Computed values

r2SCAN run on Ti3Mo3B4 (space group Amm2, No. 38) finished: magnetic moment = 0.00 μB per formula unit
r2SCAN+U run on La2MgCrO6 (space group P-1, No. 2) finished: magnetic moment = 0.00 μB per formula unit
r2SCAN run on stannite copper zinc germanium sulfide finished: magnetic moment = 0.00 μB per formula unit
PBEsol run on MnFePt2Ni8 (space group C2/m) (remark: another spin order may be lower) finished: magnetic moment = 11.82 μB per formula unit
PBEsol run on Mg2Ni2H5 (space group P4/mmm, No. 123) finished: magnetic moment = 0.00 μB per formula unit
vdW-DF2 run on CrTiSiC3 (space group P3m1, No. 156) (remark: another spin order may be lower) finished: magnetic moment = 1.92 μB per formula unit
r2SCAN run on Gd3Pt (space group Pnma) finished: magnetic moment = 23.81 μB per formula unit
PBEsol run on MoNi3 (space group Pmmn, No. 59) finished: magnetic moment = 0.00 μB per formula unit
r2SCAN+U+rVV10 run on Fr2WOCl5 (space group I4mm, No. 107) finished: magnetic moment = 0.00 μB per formula unit
r2SCAN run on TaAuAl (space group P4_122, No. 91) finished: magnetic moment = 0.00 μB per formula unit
PBEsol run on Mn3CuAl4 (space group Pmmm) (remark: other calculations of this phase find no net moment) finished: magnetic moment = 5.09 μB per formula unit
r2SCAN run on Ir3Ge4 (space group Pnma, No. 62) finished: magnetic moment = 0.00 μB per formula unit